Computed values

r²SCAN gives SnNb$_{2}$Zr (P4$_{2}$/mmc) a magnetic moment per formula unit of 0.00 μB. PBE0 gives C15 V$_{2}$Ta (Fd$\bar{3}$m) a net moment per formula unit of 0.00 μB. r²SCAN predicts that Na6PtF12 (P-1) has a magnetic moment per formula unit of 0.00 μB. HSE12s predicts that Au$_{3}$Co (P4/mmm) (remark: not the ground state) has a total magnetic moment of 2.57 μB/formula unit. r²SCAN+D4 gives 2H-lanthanum(II) bromide (P6$_{3}$/mmc) a total magnetic moment of 0.00 μB/formula unit. r²SCAN+U predicts that NiCu$_{2}$O$_{3}$ (Pmmn) has a net moment per formula unit of 0.00 μB. r²SCAN predicts that NaFeAs (P4/nmm) has a magnetic moment per formula unit of 0.00 μB. r²SCAN gives BiRh$_{3}$Mn$_{2}$ (P$\bar{3}$m1) a net moment per formula unit of 10.03 μB. r²SCAN gives MnCuLaSrO$_{6}$ (Cm) a magnetic moment of 0.00 μB/formula unit. r²SCAN gives Al$_{3}$VZr$_{2}$ (R$\bar{3}$m) a total spin moment of 0.00 μB/formula unit. vdW-DF-cx predicts that cupric sulfate (C2/c) (remark: other calculations of this phase find no net moment) has a net moment of 1.00 μB per formula unit. r²SCAN gives Ga$_{2}$B$_{3}$ (P$\bar{3}$m1) a total spin moment of 0.00 μB/formula unit. N12 gives Ni$_{2}$CoMn (I4/mmm) a magnetic moment per formula unit of 4.78 μB. PBE gives BaDy2CoO5 (Immm) (remark: 4f moments left out) a magnetic moment per formula unit of 0.00 μB. LDA predicts that Na2MnBr2Cl2 (Pmm2) (remark: another spin order may be lower) has a net moment of 5.00 μB per formula unit. r²SCAN gives NiPd11Zn4 (P-42m) a magnetic moment per formula unit of 0.00 μB. r²SCAN gives Sn$_{4}$Co$_{4}$CaGe$_{2}$ (I$\bar{4}$2m) a magnetic moment of 0.36 μB/formula unit. r²SCAN gives Sc$_{3}$Sb$_{2}$S (P$\bar{3}$m1) a total spin moment per formula unit of 0.00 μB. r²SCAN gives BiCuO$_{5}$As (P$\bar{1}$) a net moment of 0.00 μB/formula unit. r²SCAN+rVV10 gives ZrTeSe2 (Pmn21) a total magnetic moment of 0.00 μB per formula unit. r²SCAN predicts that Al$_{2}$Ga$_{2}$Na (P$\bar{3}$m1) has a total spin moment of 0.00 μB per formula unit. BEEF-vdW predicts that Pd$_{2}$Au$_{3}$NiCr$_{2}$ (Fmmm) (remark: another spin order may be lower) has a net magnetic moment per formula unit of 7.71 μB. HSE06 predicts that WLa$_{2}$SrO$_{7}$ (P2$_{1}$/c) has a total spin moment of 0.00 μB per formula unit. r²SCAN+rVV10 predicts that Pb31BiSe32 (Pm-3m) has a net magnetic moment per formula unit of 0.00 μB. r²SCAN gives Co8Pt (I4/mmm) a magnetic moment of 15.01 μB per formula unit. HSE06 gives Ba2SrMoO6 (R-3) a total magnetic moment per formula unit of 0.00 μB. r²SCAN+rVV10 predicts that Zr$_{2}$IBr$_{3}$ (Pm) has a total spin moment of 0.00 μB/formula unit. PBE predicts that Fe$_{3}$Ru$_{3}$La$_{2}$Si$_{4}$ (P2/m) (remark: another spin order may be lower) has a total magnetic moment per formula unit of 4.20 μB. r²SCAN+rVV10 gives VNi$_{2}$Se$_{4}$ (P$\bar{4}$2m) a magnetic moment per formula unit of 0.00 μB. r²SCAN+rVV10 gives ULiI$_{4}$Cl$_{2}$ (C2) a total spin moment per formula unit of 0.00 μB. r²SCAN+rVV10 gives ScBa$_{3}$Te$_{5}$ (P6$_{3}$/mcm) a magnetic moment per formula unit of 0.00 μB. HSE06 predicts that VInO2 (R-3m) (remark: another spin order may be lower) has a magnetic moment per formula unit of 2.0 μB.